compound & symmetry & functional & result \\
\hline
TaMo₂Cr intermetallic & P4mm & r2SCAN & nearest-neighbour Mo–Cr distance 2.66 angstrom; nearest-neighbour Ta–Cr distance 2.69 angstrom; distance between nearest molybdenum atoms 2.70 angstrom \\
Tl₂CaHfO₆ (thallium calcium hafnium oxide) & R3 & r2SCAN & nearest-neighbour Hf–O distance 2.06 angstrom; nearest-neighbour Tl–O distance 2.17 angstrom; nearest-neighbour Ca–O distance 2.30 angstrom \\
CeTeCl & Pnma & r2SCAN+rVV10 & nearest-neighbour Ce–Cl distance 2.97 angstrom; nearest-neighbour Ce–Te distance 3.27 angstrom \\
RbK₂PuBr₆ (rubidium potassium plutonium bromide) & P2₁/c & r2SCAN+U & nearest-neighbour Pu–Br distance 2.87 angstrom; nearest-neighbour K–Br distance 3.30 angstrom; nearest-neighbour Rb–Br distance 3.31 angstrom \\
K₈PuO₆ (potassium plutonium oxide) & R3̄ & r2SCAN+rVV10 & nearest-neighbour Pu–O distance 2.11 angstrom; nearest-neighbour K–O distance 2.56 angstrom \\
marcasite FeS2 & Pnnm & r2SCAN & distance between nearest sulfur atoms 2.22 angstrom; nearest-neighbour Fe–S distance 2.23 angstrom \\
LaRh₆As₄ (lanthanum rhodium arsenide) & P6̄m2 & r2SCAN & nearest-neighbour Rh–As distance 2.45 angstrom; nearest-neighbour La–As distance 3.09 angstrom \\
KSbI₄ & C2/m & r2SCAN+rVV10 & nearest-neighbour Sb–I distance 3.01 angstrom; nearest-neighbour K–I distance 3.46 angstrom \\
Sc₆Cu₂Al intermetallic & Immm & r2SCAN & distance between nearest copper atoms 2.39 angstrom; nearest-neighbour Sc–Cu distance 2.59 angstrom; nearest-neighbour Sc–Al distance 2.86 angstrom \\
Rb₂HgI₄ (rubidium mercury iodide) & P2₁/m & r2SCAN+rVV10 & nearest-neighbour Hg–I distance 2.80 angstrom; nearest-neighbour Rb–I distance 3.65 angstrom \\
YNb₂Ru₃ intermetallic & P4/mmm & r2SCAN & nearest-neighbour Nb–Ru distance 2.64 angstrom; nearest-neighbour Y–Ru distance 3.09 angstrom \\
CaNb6Sn6 & P6/mmm & r2SCAN & distance between nearest niobium atoms 2.89 angstrom; nearest-neighbour Nb–Sn distance 2.94 angstrom; nearest-neighbour Ca–Sn distance 2.99 angstrom \\
MoNi₆Al intermetallic & P4/mmm & r2SCAN & nearest-neighbour Ni–Al distance 2.51 angstrom; distance between nearest nickel atoms 2.51 angstrom; nearest-neighbour Mo–Ni distance 2.52 angstrom \\
C₁₄H₁₅NO & P1̄ & r2SCAN+rVV10 & nearest-neighbour H–O distance 1.01 angstrom; nearest-neighbour H–N distance 1.02 angstrom; nearest-neighbour C–H distance 1.08 angstrom; nearest-neighbour C–O distance 1.36 angstrom; distance between nearest carbon atoms 1.39 angstrom \\
Ti₆BeSb₂ (titanium beryllium antimonide) & P6̄2m & r2SCAN & nearest-neighbour Ti–Be distance 2.41 angstrom; nearest-neighbour Ti–Sb distance 2.81 angstrom \\
YCrCl₆ (yttrium chromium chloride) & C2 & r2SCAN+U+rVV10 & nearest-neighbour Cr–Cl distance 2.36 angstrom; nearest-neighbour Y–Cl distance 2.63 angstrom \\
MgPt7Sb2 & I4/mmm & r2SCAN & nearest-neighbour Pt–Sb distance 2.69 angstrom; nearest-neighbour Mg–Pt distance 2.79 angstrom \\
Fe3Ni4Rh & Pmma & r2SCAN & nearest-neighbour Fe–Ni distance 2.49 angstrom; distance between nearest nickel atoms 2.50 angstrom; nearest-neighbour Fe–Rh distance 2.53 angstrom \\
ordered Ba₀.₂Sr₀.₈Mg & P4/mmm & r2SCAN & nearest-neighbour Sr–Mg distance 3.62 angstrom; nearest-neighbour Ba–Mg distance 3.79 angstrom \\
CaCuMg₆O₈ (calcium copper magnesium oxide) & P4/mmm & r2SCAN & nearest-neighbour Mg–O distance 2.00 angstrom; nearest-neighbour Cu–O distance 2.12 angstrom; nearest-neighbour Ca–O distance 2.16 angstrom \\
CsCuZn2Cl6 & C2/c & r2SCAN+rVV10 & nearest-neighbour Cu–Cl distance 2.17 angstrom; nearest-neighbour Zn–Cl distance 2.20 angstrom; nearest-neighbour Cs–Cl distance 3.50 angstrom \\
Ti₅GeSb₃ & P6₃/mcm & r2SCAN & nearest-neighbour Ti–Ge distance 2.58 angstrom; distance between nearest titanium atoms 2.76 angstrom; nearest-neighbour Ti–Sb distance 2.80 angstrom \\
V7S8 & C2 & r2SCAN & nearest-neighbour V–S distance 2.44 angstrom \\
Fe₃Ni₂Pd intermetallic & Cmmm & r2SCAN & distance between nearest iron atoms 2.48 angstrom; nearest-neighbour Fe–Ni distance 2.50 angstrom; nearest-neighbour Fe–Pd distance 2.58 angstrom \\